Calculated properties

We ran r2SCAN on a-Zr₀.₈B₀.₂O₁.₆₃N₀.₁₈/ML MoS₂ (remark: a learned potential made the glass; this method failed its lab check) and found that its insulator density is 4.774 g/cm3 and its optical dielectric constant of the insulator is 4.433.